DFT results

According to RPA+ on r2SCAN's orbitals, interstitial Au diffusion in zinc-blende AsB (-1 charge state) (remark: r2SCAN's own value at that k-point differs by 0.42 eV from that with the cell's usual sampling, so the defect's levels disperse or its state differs; this method missed its lab check) has an Em in the (1 1 -1) plane of 1.67 eV. At the r2SCAN+rVV10 level, the AgInTe3Zn (010) surface in Cc, monoclinic shows a surface energy σ of 0.4 J/m². At the r2SCAN+rVV10 level, BaGeTe3 in C2/m shows a V/N of 36 Å³/atom. At the r2SCAN level, Cu6Ga2Zn in C2/m, monoclinic shows a bare conduction-electron plasma energy Ep of 8.66 eV, a lowest unscreened intraband plasma energy over electric-field directions of 8.42 eV, a lowest bulk plasmon energy of 14.56 eV, a negative of the ratio of the real to the imaginary part of the permittivity at 633 nm of 1.0, a solar-weighted absorptance of an optically thick sample of 21 % and a fraction of daylight transmitted by a 10-nm-thick film of 32 %. At the r2SCAN level, ScNiZn4 in C2/m shows an average Bader volume of Sc of 11.7 Å^3, an average Bader volume of Ni of 15.8 Å^3 and an average Bader volume of Zn of 15.7 Å^3. At the LDA level, WTiSi2 in Pmn21 (-3.6% biaxial strain in the (010) plane, other dimensions held) shows a near-Fermi-level density of states (DOS, window half-width ≈ 0.2 eV) of 0.566 states/eV per atom, an E(ε) − E(0) of 59.48 meV atom⁻¹ and an avg. in-plane stress (+ = tension) of -20.48 GPa. According to HSE06, the (100) surface of In7AlSb8 in F-43m (ending in half a plane of In over 4 Sb, from the bulk band edges) has an E_vac − E_CBM of 4.0 eV. According to r2SCAN, OPRhY in P4/nmm, tetragonal has an EFG tensor eigenvalue Vzz for O of 0.94 ×10²¹ V/m², an electric field gradient asymmetry η at the oxygen nucleus of 0.00, a magnitude of the O quadrupole coupling constant of 0.584 MHz and a maximum oxygen nuclear quadrupole resonance (NQR) frequency of 0.175 MHz.